Computed values

When the (11-1) surface of TmYO4 (space group Cm) is calculated with r²SCAN, the surface energy per unit area is 1.0 J/m2.
We ran r²SCAN on Cr2Cs3H9 (space group P6_3/mmc) and found that its nearest-neighbour bond length d(Cr–H) is 1.69 Å and its nearest-neighbour bond length d(Cs–H) is 3.15 Å.
We ran rev-vdW-DF2 on Ca2PbBr6 (space group P-31m) and found that its modulus of rigidity (Hill average) is 8.08 GPa, its Young's modulus (Voigt–Reuss–Hill average) is 20.65 GPa, its second-order elastic constant C11 is 37.18 GPa, its second-order elastic constant C12 is 10.78 GPa and its second-order elastic constant C13 is 8.68 GPa.
When Pt4Fe (space group I4/m) is calculated with r²SCAN, the net magnetization is 1.0 μB/atom.
When Mn3Ti2Ge (space group P6_3/mmc) is calculated with r²SCAN, the K0 is 95 GPa.
When cubic SrS(100) on a cubic InP(100) substrate is calculated with r2SCAN+rVV10, the W_sep is 0.773 J/m2, the shortest film–substrate distance is 2.69 Å and the dipole potential step across the interface is -1.38 eV.
When CdZnSr4O6 (space group C2/m) is calculated with MACE-MPA-0 (machine-learned potential) (remark: doubtful: the cell and its end members may not have kept one structure), the formation energy referenced to the Immm phases of Sr2ZnO3 and Sr2CdO3 is -1.262 meV atom⁻¹.
When PtPdCuS4 (space group Imma) is calculated with r²SCAN, the nearest-neighbour bond length d(Cu–S) is 2.27 Å, the nearest-neighbour bond length d(Pd–S) is 2.38 Å and the nearest-neighbour bond length d(Pt–S) is 2.38 Å.